First-principles data

## NiRh2Ge in Fmmm
DFT-r2SCAN results
number of electrons in occupied 4d states per Rh atom: 8.4
centre of gravity of the occupied Rh 4d states with respect to the Fermi energy: -2.80 eV
number of electrons in occupied 3d states per Ni atom: 8.7
centre of gravity of the occupied Ni 3d states with respect to the Fermi energy: -2.01 eV
number of electrons in occupied 4s states per Ge atom: 1.4
centre of gravity of the occupied Ge 4s states with respect to the Fermi energy: -9.79 eV